Crystal	Space group	Method	3p orbital population per K atom (occupied states)	DOS-weighted average of E − E_VBM over occupied K 3p states [eV]	5d orbital population per Ce atom (occupied states)	DOS-weighted average of E − E_VBM over occupied Ce 5d states [eV]	4f orbital population per Ce atom (occupied states)	DOS-weighted average of E − E_VBM over occupied Ce 4f states [eV]
K3CeAc3O8	R-3m	r2SCAN	5.9	-12.45	1.5	-1.73	0.9	-0.55